Simulation summary

r2SCAN+rVV10 predicts that BiPdS [P213] has a cell volume V of 251.8 Å³ and a number of formula units Z of 4.
BEEF-vdW predicts that Ge4SnSTe4 [R-3m] has a cell volume V (hexagonal axes) of 830.1 Å³ and a number of atoms in the cell of 30.
r2SCAN+rVV10 gives TlZnBr3 [P2_12_12_1, #19] a cell volume V (Z = 4) of 628.0 Å³.
r2SCAN+rVV10 gives Sr2Al2SiO7 [P2_1, #4] a cell volume V of 320.6 Å³ and a number of formula units Z of 2.